Simulation summary

| crystal | symmetry | method | mean Bader charge (Sc) [e] | mean Bader charge (C) [e] | mean Bader charge (O) [e] | mean Bader charge (N) [e] |
|---|---|---|---|---|---|---|
| Sc8CO4N3 | R-3m | DFT (r2SCAN) | 1.78 | -2.21 | -1.53 | -1.96 |